{"formula": "cubic barium metastannate", "xc": "vdW-DF3-opt2", "longitudinal speed of sound [km/s]": 6.21, "transverse speed of sound [km/s]": 3.68, "Debye temperature [K]": 501, "expt.": "longitudinal speed of sound 6373 m/s (ceramic, 95% dense, ultrasonic pulse-echo), transverse speed of sound 3814 m/s, or 3.814 km/s (cubic, ceramic, about 95% dense, ultrasonic pulse-echo), Debye temperature 497 K (cubic, single crystal, calorimetric, undoped, flux-grown, specific heat)"}
{"formula": "chalcopyrite CuInS2", "sg": "I-42d", "xc": "GGA-PBEsol", "longitudinal speed of sound [km/s]": 4.80, "transverse speed of sound [km/s]": 2.35, "Debye temperature [K]": 282, "expt.": "Debye temperature 264 K (bulk)"}
{"formula": "rock-salt CaO", "sg": "Fm-3m", "xc": "rVV10", "longitudinal speed of sound [km/s]": 8.08, "transverse speed of sound [km/s]": 4.86, "Debye temperature [K]": 664, "expt.": "longitudinal speed of sound 8.211 km/s (rock salt, 298 K, Hill average of single-crystal constants, pulse ultrasonics), transverse speed of sound 4.812 km/s (lime, polycrystal, 298 K, 98% dense, ultrasonic interferometry), Debye temperature 674.4 K (rock salt, 298 K, from elastic constants, Hill average, pulse ultrasonics)"}
{"formula": "GGG garnet", "xc": "revPBE+D3", "longitudinal speed of sound [km/s]": 6.10, "transverse speed of sound [km/s]": 3.34, "Debye temperature [K]": 483, "expt.": "longitudinal speed of sound 6.4 km/s (garnet, single crystal, 293 K, Hill average of single-crystal constants, adiabatic, ultrasonic pulse), transverse speed of sound 3.528 km/s (garnet, single crystal, 293 K, Hill average of single-crystal constants, adiabatic, ultrasonic pulse), Debye temperature 512 K (garnet, single crystal, from elastic constants, from measured elastic constants, Brillouin scattering)"}